Computed values

formula; symmetry; system; theory; remark; result
Al1 Au1 Li1 Sc1; F-43m; -; DFT-PBEsol; -; minimum optical phonon frequency ω_min at the Γ point (imaginary modes negative) 176.2 cm-1
Ir4ZnAl3; R-3m; -; DFT-r2SCAN; -; compression modulus 248 GPa
V3Cu; Pm-3n; neutral V-on-Cu antisite, 32-atom cell, V-rich; DFT-r2SCAN; doubtful; formation energy -0.24 eV
Al3 Fe2; I4/mmm; -; DFT-r2SCAN; -; enthalpy of formation -0.20 eV atom⁻¹
Co1 Mn1 Ru1 Sn1; Pmmm; -; DFT-PBEsol; -; mean atomic volume 13.9 Å3/atom
Ca1 Ni4 Zn1; F-43m; -; DFT-r2SCAN; -; DOS at E_F 1.00 per eV per atom
Ge1 Zr1; Pnma; -; DFT-r2SCAN; -; "G 75.8 GPa; Young's modulus (Y) 191 GPa; Poisson ratio 0.26; D_calc 7.23 g cm⁻³; modulus of hydrostatic compression 132 GPa; Ranganathan–Ostoja-Starzewski anisotropy index 0.66"
Cs2 K1 S4 U1; P2/m; -; r²SCAN+rVV10; -; "nearest-neighbour bond length d(U–S) 2.53 Å; nearest-neighbour bond length d(K–S) 3.10 Å; nearest-neighbour bond length d(Cs–S) 3.36 Å"
C17H19N; P-1; -; r²SCAN+rVV10; -; "E_hull 125 meV per atom; cohesive energy per atom 4.92 eV atom⁻¹; D_calc 1.24 g cm⁻³"
Au7 Bi2; R-3m; -; DFT-r2SCAN; -; "unscreened Drude plasma frequency ħω_p 2.58 eV; minimum Drude plasma frequency over polarization directions 2.48 eV; lowest plasmon frequency 10.69 eV; plasmonic figure of merit −ε′/ε″ at 633 nm 0.36; α_s (opaque sample) 38 %; luminous transmittance of a 10 nm thick film 22 %"
Ac1 H8 Ir1 Na2; P-3m1; -; DFT-HSE06; -; "computed smallest direct band-gap energy E_g,dir 3.72 eV; computed electronic band gap E_g with SOC included 3.30 eV; computed lowest direct bandgap including spin-orbit interaction 3.64 eV"
NiCoS4; P2/m; -; r²SCAN+rVV10; -; "elastic stiffness constant C44 65.3 GPa; elastic stiffness constant C55 11.6 GPa; elastic stiffness constant C66 22.0 GPa; elastic stiffness constant C15 -0.2 GPa; elastic stiffness constant C25 -8.1 GPa; elastic stiffness constant C35 6.5 GPa"
Al1 Co2 Hf2 Ir2 Zn1; P-4m2; -; DFT-r2SCAN; -; total magnetic moment per atom 0.00 Bohr magnetons per atom
Heusler Co2HfSn; -; -; DFT-r2SCAN; -; "upper limit of the phonon spectrum 232 cm-1; arithmetic mean of the phonon frequencies 166 cm-1; T_D derived from the average phonon frequency 318 K; largest gap in the vibrational density of states (VDOS) 0 cm-1; vibrational zero-point energy 30.8 meV per atom; specific heat at constant volume at 298 K 0.227 kJ/(kg K)"
Nb5 Zn1; Cmmm; -; DFT-r2SCAN; -; "ε_2^inter(0.5 eV) 109; ε_2^inter(0.75 eV) 68; ε_2^inter(1 eV) 50; ε_2^inter(1.25 eV) 37; ε_2^inter(1.5 eV) 37; ε_2^inter(2 eV) 27"
Hf1 O5 Te1; C2/c; (110) surface plane, top layer O, then O, O and Hf, from the bulk band edges; DFT-r2SCAN; -; surface ionisation energy 7.77 eV
Mg5 P1 Pd6; Cmmm; -; DFT-r2SCAN; -; "Pd 4d partial density of states at the Fermi level per eV per Pd atom 0.24; P 3p partial density of states at the Fermi level per eV per P atom 0.55"
Br6 Cs2 K1 Mo1; Fm-3m; -; revTPSS; doubtful: it includes the strain energy of another functional's geometry; enthalpy of formation -1.41 eV atom⁻¹
Au1 B1 La1 Pt3; P6/mmm; -; DFT-r2SCAN; -; DOS at E_F with SOC 0.38 per eV per atom
alpha-LiGaO2; -; -; DFT-r2SCAN; without LO-TO splitting; maximum zone-center phonon frequency (no LO-TO splitting) 593 cm-1
Hf2 In1 Nb1; P4/mmm; -; DFT-r2SCAN; -; compression modulus 115 GPa
P63/mmc Ti2AlN(0001) on F-43m ZnSe(111)A; -; -; r²SCAN+rVV10; this method failed a lab check: work of separation; ideal work of separation (W_sep) 2.42 J m-2
Co1 Cr1 Si1 V1; F-43m; -; DFT-PBEsol; -; minimum optical phonon frequency ω_min at the Γ point (imaginary modes negative) 217.0 cm-1
La1 Ni10 Y1; Pmmm; -; DFT-r2SCAN; -; "elastic stiffness constant C11 300 GPa; elastic stiffness constant C12 99.9 GPa; elastic stiffness constant C13 100 GPa; elastic stiffness constant C22 234 GPa; elastic stiffness constant C23 117 GPa; elastic stiffness constant C33 231 GPa"
Nb5Mn4Ru; P4/mmm; +3% biaxial strain in the (001) plane; DFT-r2SCAN; -; "lattice parameter a 3.163 Å; c-axis length 15.13 Å; D_calc 8.617 g cm⁻³; mean nearest-neighbour distance 2.682 Å; minimum distance from Mn to its nearest neighbors 2.662 Å; longest Mn bond length in the first coordination shell 2.712 Å"
Ga6 Mg1 Zn6; Immm; -; DFT-r2SCAN; -; "Zn 3d partial density of states at the Fermi level per eV per Zn atom 0.012; Ga 4s partial density of states at the Fermi level per eV per Ga atom 0.11; Ga 4p partial density of states at the Fermi level per eV per Ga atom 0.32"
Ag1 Bi1 K2; Cmcm; -; r²SCAN+rVV10; -; energy spacing of the two uppermost valence bands 0.20 eV
Br2 Nb1 S2; C2/m; -; r²SCAN+rVV10; -; "rms displacement of Nb along the a axis at 298 K 0.089 Å; Nb rms displacement from equilibrium along b, ⟨u_b²⟩^(1/2), at 298 K 0.076 Å; 298 K rms displacement ⟨u_c²⟩^(1/2) of niobium atoms 0.108 Å; rms displacement of S along the a axis at 298 K 0.116 Å; S rms displacement from equilibrium along b, ⟨u_b²⟩^(1/2), at 298 K 0.104 Å; 298 K rms displacement ⟨u_c²⟩^(1/2) of sulfur atoms 0.134 Å"
O6 Si2 Ti1; C2/c; T = 600 K; DFT-r2SCAN; -; "κ_ph 5.2 W/mK; lattice thermal conductivity without isotope scattering 5.2 W/mK; polycrystalline lattice thermal conductivity (100 nm grain size) 4.3 W/mK; lattice component of thermal diffusivity 1.7 mm²/s; volumetric heat capacity at constant volume 3.05 MJ/(m³ K); specific-heat-weighted anharmonic phonon linewidth in percent of frequency 2.7"
Fe5 Si1; P-3m1; (01-11) surface plane; DFT-r2SCAN; -; vacuum work function 4.00 eV
Cd5HgO6; C2/m; -; DFT-PBEsol; -; mean atomic volume 13.3 Å3/atom
Ga2 Mn1 O4; I-4; T = 600 K; r²SCAN+U; -; "cubic anharmonic force as a percentage of the harmonic force at classical thermal displacements 25; Γ_4ph as a percentage of Γ_total for heat-carrying phonons 16; percentage of lattice thermal conductivity from wave-like tunnelling 3"